- Er₄Ni₂InGe₄ (space group C2/m, No. 12): r²SCAN plasma energy ħω_p 2.6 eV, Fermi-surface rms of the electron group velocity 0.42 ×10⁶ m/s, electron–phonon coupling-weighted log-average phonon energy ħω_log 13 meV, Allen–Dynes root-mean-square phonon frequency ω_2 16 meV, electron-phonon coupling constant λ times mean square phonon energy 66 meV², phonon energy at 50% of the integrated e-ph coupling strength λ 13 meV
- Ti2Pd2GaBi (space group I-42d), at 300 K: r²SCAN lattice thermal conductivity along the a axis 8.2 W/(m·K), κ_ph ∥ b 8.2 W/(m·K), lattice thermal conductivity along the c axis 8.0 W/(m·K)
- Fe₃SnV₂(PO₄)₆ (space group P1, No. 1): r2SCAN+U ΔE_f -2.29 eV per atom
- schafarzikite (FeSb₂O₄): r2SCAN+U mean atoms-in-molecules (AIM) basin volume for Fe 9.3 Å^3, mean atoms-in-molecules (AIM) basin volume for Sb 23.2 Å^3, mean atoms-in-molecules (AIM) basin volume for O 14.0 Å^3
- Mn₂Pd₄InAs (space group R-3m, No. 166): r²SCAN magnetic moment per atom 1.13 μ_B/atom
- V₈Ru (space group I4/mmm, No. 139): r²SCAN ΔE_f -0.17 eV per atom
- Mg₅ZnSn₆Sb₁₂ (space group P1, No. 1): r²SCAN magnetic moment per atom 0.00 μ_B/atom
- Sr₃Pd₂Sn₇ (space group Cmmm, No. 65): r²SCAN interband ε_2 at 0.5 eV 72, interband ε_2 at 0.75 eV 38, interband ε_2 at 1 eV 31, interband ε_2 at 1.25 eV 27, interband ε_2 at 1.5 eV 21, interband ε_2 at 2 eV 14
- Sr₂Mg(BO₃)₂ (space group C2/m, No. 12): r²SCAN B–O nearest-neighbor distance 1.37 angstrom, Mg–O nearest-neighbor distance 2.07 angstrom, Sr–O nearest-neighbor distance 2.58 angstrom
- VCr₂MnAl (space group R3m, No. 160): HSE computed direct gap E_g^dir 0.55 eV
- PtW on amorphous SiO2: r²SCAN (remark: a learned potential made the glass) effective gate work function φ_m,eff 4.70 eV, separated-electrode WF 4.85 eV, work of separation W_sep without relaxation 0.647 J/m²
- FeAl₄ (space group C2/c, No. 15): r²SCAN magnetic moment per atom 0.20 μ_B/atom